Calculated properties

PBE run on face-centered cubic Ru finished: unit-cell volume (4 atoms) = 55.27 Å³
r2SCAN run on cubic Laves phase Co2Zr finished: unit-cell volume = 335.0 Å³, number of formula units Z = 8
r2SCAN+rVV10 run on Th2RuSi3 (Imm2) finished: unit-cell volume = 244.9 Å³, number of formula units Z = 2, volume per atom = 20.41 Å³
MACE-MPA-0 (machine-learned potential) run on insoluble anhydrite (CaSO4) finished: unit-cell volume = 316.5 Å³, number of formula units Z = 4
HSE06 run on Cu4K4SeS3 (Imm2) finished: unit-cell volume = 544.2 Å³, number of formula units Z = 2
r2SCAN run on Fe2LaSi2 (I4/mmm) finished: unit-cell volume = 171.5 Å³, number of atoms in the cell = 10
r2SCAN+rVV10 run on CrInMn2S6 (C2/m) finished: unit-cell volume = 386.2 Å³, number of atoms in the cell = 20, volume per atom = 19.31 Å³
SevenNet-l3i5 (machine-learned potential) run on Al2Cu2Rh (R3m) finished: unit-cell volume (hexagonal axes, Z = 3) = 207.1 Å³
SevenNet-l3i5 (machine-learned potential) run on NiCo5Ir (Cm) finished: unit-cell volume = 163.9 Å³, number of formula units Z = 2, volume per atom = 11.71 Å³
r2SCAN run on AlGa2NiRu2Ti3 (Amm2) finished: unit-cell volume (Z = 2) = 261.7 Å³
PBEsol run on GaCaPO (P3m1) finished: unit-cell volume (4 atoms) = 70.20 Å³
r2SCAN+rVV10 run on AgRb2Br3Cl (Amm2) finished: unit-cell volume = 493.8 Å³, number of formula units Z = 2
PBEsol run on HfCdO3 (R3c) finished: unit-cell volume (hexagonal axes) = 378.3 Å³, number of formula units Z = 6
r2SCAN run on β-Li3Sb finished: unit-cell volume = 280.3 Å³, number of formula units Z = 4
PBE run on AlSb (F-43m) finished: unit-cell volume (Z = 4) = 242.0 Å³, volume per atom = 30.25 Å³
PBEsol run on SnIn2CdAs3P (Cm) finished: unit-cell volume (Z = 2) = 438.2 Å³